DFT results

PdPtAuAl (P4mm) by r2SCAN meta-GGA => absorption of a small sphere in water (400 to 700 nm) 25 μm²/μm³, absorption of a small sphere in water (700 to 1350 nm) 4.3 μm²/μm³